First-principles data

With DFT (r2SCAN), we obtain for La4ScGa5 (space group P4/mmm, No. 123) an elastic stiffness constant C11 of 82.3 GPa, an elastic stiffness constant C12 of 48.1 GPa, an elastic stiffness constant C13 of 48.5 GPa, an elastic stiffness constant C33 of 89.2 GPa, an elastic stiffness constant C44 of 41.0 GPa and an elastic stiffness constant C66 of 51.7 GPa.

Calculations on LaMgZn2Al2 (space group P-3m1, No. 164) with DFT (PBEsol) (remark: without LO-TO splitting) yield a highest phonon wavenumber at q = 0 (without LO–TO splitting) of 297 1/cm.

With r2SCAN+rVV10, we obtain for Ag5Ge2Te7 (space group C2, No. 5) an atomic volume of 30.5 Å³/atom.

Calculations on Zn3In2S6 (space group P3m1, No. 156) with r2SCAN + SOC (remark: The undoped crystal's own electrons and holes change the coefficient by 10 μV/K or more up to 10¹⁹ per cm³ at 600 K and up to 10¹⁹ at 900 K, and the second set's often at heavier doping and lower temperature too. Those values, of which some even have their sign reversed, hang on the gap, and on giving electrons and holes the same relaxation time. r2SCAN usually makes a gap too narrow. HSE06 gives these bands a gap of 0.74 eV) yield an undoped electrical conductivity over relaxation time along the a axis at 300 K of 0.0033 ×10¹⁸ per Ω m s, an undoped electrical conductivity over relaxation time along the a axis at 600 K of 0.18 ×10¹⁸ per Ω m s and an undoped electrical conductivity over relaxation time along the a axis at 900 K of 0.79 ×10¹⁸ per Ω m s.

With r2SCAN+U, we obtain for CuNiAuO4 (space group Imma, No. 74) (at 300 K) a 100 × F_cubic/F_harmonic at classical thermal displacements of 18, a percent 4-phonon contribution to τ⁻¹ of heat-carrying phonons of 5 and a percentage contribution of tunneling to thermal conductivity of 5.

With r2SCAN+rVV10, we obtain for AgHgCl4 (space group P21/c, No. 14) a b-axis hole effective mass of 0.77 m_0 and a mh* (∥ c) of 44 m_0.

Calculations on KTi2BiTe (space group I4mm, No. 107) with DFT (r2SCAN) yield an atomic volume of 30.1 Å³/atom.

Calculations on TlCr(SO4)2 (space group P-3, No. 147) with r2SCAN+U yield an electron effective mass m* of 27.00 m_0.

Calculations on the (010) surface of Ba3Zn6Si4TeO20 (space group C2/m) (ending in half a plane of O over Si2O4 and, on the other side, ending in half a plane of O over Ba3TeO4) with DFT (r2SCAN) yield an averaged surface energy E_surf of 1.30 J/m², a depth of empty surface states below the conduction band minimum of 0.49 eV and an average of the principal surface stresses (mean of both faces, tension positive) of 0.5 N/m.

Calculations on V2Mn3Ru3 (space group R3m, No. 160) with r2SCAN + SOC yield a magnetocrystalline anisotropy energy per unit volume of -0.32 MJ/m³, a magnetic anisotropy ΔE of -0.043 meV per magnetic atom and a spin magnetisation of 0.74 T.

Calculations on Br incorporated on the S sublattice in arsenopyrite-type RuSbS with hybrid DFT (HSE06) yield a trap level Et − Ev (+/0) of 0.81 eV, a trap depth Ec − Et (+/0) of 0.73 eV, a trap level Et − Ev (0/−) of 1.06 eV and a trap depth Ec − Et (0/−) of 0.48 eV.

Calculations on RaTaO2N (space group P4/mmm, No. 123) with r2SCAN+rVV10 yield a G of 137 GPa and an elastic modulus (E) of 336 GPa.

Calculations on La4RhSe2S (space group P2/m) with r2SCAN+rVV10 yield a G of 30.4 GPa, an elastic modulus (E) of 79.6 GPa, a negative ratio of transverse to axial strain of 0.31, a crystallographic density Dx of 6.45 g/cm³, a bulk modulus of 68.0 GPa and an elastic anisotropy (universal index) of 0.71.

Calculations on Fe12O13 (space group P1, No. 1) (at 600 K) with r2SCAN+U yield a phonon frequency at which cumulative κ_lat reaches 50% of the total of 69 1/cm and a phonon frequency at which cumulative κ_lat reaches 90% of the total of 158 1/cm.

Calculations on C7H5O2Cl (space group P21, No. 4) with r2SCAN+rVV10 yield an elastic stiffness constant C11 of 17.6 GPa, an elastic stiffness constant C12 of 9.4 GPa, an elastic stiffness constant C13 of 6.4 GPa, an elastic stiffness constant C22 of 20.8 GPa, an elastic stiffness constant C23 of 9.5 GPa and an elastic stiffness constant C33 of 43.5 GPa.

With HSE06+D3(BJ), we obtain for ZrSnS2Te2 (space group P3m1, No. 156) (-0.75% uniaxial strain along [11-20]) an atomic volume of 25.2 Å³/atom.

With DFT (r2SCAN), we obtain for N incorporated on the O sublattice complexed with an interstitial H atom in alpha-Al2O3 (space group R-3c, No. 167) a trap level Et − Ev (2+/+) of -0.32 eV, a trap level Et − Ev (+/0) of 0.36 eV and a trap level Et − Ev (0/2−) of 6.06 eV.

Calculations on Zr2CoAs2 (space group P63/mmc, No. 194) with DFT (r2SCAN) yield a zirconium 4d occupation number per atom of 3.2, a band center ε_4d − EF of occupied Zr states of -3.02 eV, a cobalt 3d occupation number per atom of 7.9, a band center ε_3d − EF of occupied Co states of -2.18 eV, an arsenic 4s occupation number per atom of 1.5 and a band center ε_4s − EF of occupied As states of -12.19 eV.

With r2SCAN+rVV10 with HSE06 band edges, we obtain for the As(0001) (R-3m)/Ca2Sn(101) (Pnma) contact (remark: this method failed a lab check: a barrier's change between two metals on one substrate) a barrier height ΦBn of 0.45 eV and a barrier height ΦBp of -0.07 eV.

With PBEsol+DMFT, we obtain for Cr3WSb8 (space group P422, No. 89) (-3.6% biaxial strain in the (110) plane) a highest long-lived on-site d-electron moment in the paramagnetic (PM) phase of 3.553 Bohr magnetons and a maximum equal-time d-shell moment of 3.792 Bohr magnetons.

Calculations on LiTl3U2Se6 (space group C2/m, No. 12) with r2SCAN+rVV10 yield an atomic volume of 28.4 Å³/atom.

With hybrid DFT (HSE06), we obtain for RbAg5S3 (space group P-62c, No. 190) a calculated band gap Eg of 1.29 eV.

With HSE06 with r2SCAN's spin-orbit shift, we obtain for a GaS/SbI3 van der Waals heterostructure a calculated band gap of SbI3 of 2.42 eV and a calculated band gap of GaS of 3.30 eV.

With DFT (r2SCAN), we obtain for Ni2AgGa2 (space group P4/mbm, No. 127) an imaginary part of the dielectric constant due to interband transitions at 0.5 eV of 29, an imaginary part of the dielectric constant due to interband transitions at 0.75 eV of 26, an imaginary part of the dielectric constant due to interband transitions at 1 eV of 22, an imaginary part of the dielectric constant due to interband transitions at 1.25 eV of 19, an imaginary part of the dielectric constant due to interband transitions at 1.5 eV of 18 and an imaginary part of the dielectric constant due to interband transitions at 2 eV of 16.

Calculations on a-Ta0.56Ge0.33Ti0.11O2.28 with r2SCAN+rVV10 (remark: a learned potential made the glass) yield a dens. of 6.043 g/cm³, an elastic modulus (E) of 88.958 GPa, an average cation CN of 5.131, an average nearest-neighbor bond length of 1.890 angstrom and a formation energy relative to the pure elements of -2.646 eV atom⁻¹.

Calculations on the (1 1 0) face of Al2CO (space group I-42d, No. 122) (6.2 Å film) with hybrid DFT (HSE06) yield a valence band maximum below the vacuum level of 5.79 eV.

Calculations on EuCd2Sb2 (space group P-3m1, No. 164) with r2SCAN+rVV10 yield a heat of formation of -0.62 eV atom⁻¹.

Calculations on NS (space group P21/c) (at 6 GPa) with PET-OMat-S+D3(BJ) (machine-learned potential) (remark: doubtful: a label or description may not fit the structure that was computed) yield a softest optical mode frequency at q = 0 (negative if unstable) of 139.1 1/cm.

With DFT (r2SCAN), we obtain for Mg3In3Sn2 (space group Pmmm, No. 47) a Fermi-level density of states g(EF) in the presence of SOC of 0.40 per eV per atom.

With DFT (r2SCAN), we obtain for Sc2Zr3Pt3 (space group P63/mcm, No. 193) an atomic volume of 19.5 Å³/atom.

Calculations on Mg2Pt4AlSi3 (space group P-4m2, No. 115) with DFT (r2SCAN) yield a Vzz at the Mg nucleus of 1.38 ×10²¹ V/m², a magnesium electric field gradient (EFG) asymmetry parameter of 0.28, a Mg quadrupolar coupling constant CQ (absolute value) of 6.63 MHz, a frequency of the uppermost Mg NQR line of 1.96 MHz, a Vzz at the Al nucleus of -1.19 ×10²¹ V/m² and an aluminum electric field gradient (EFG) asymmetry parameter of 0.00.

Calculations on MgPt6Ga (space group P4/mmm) with DFT (r2SCAN) yield a bulk modulus K of 223 GPa.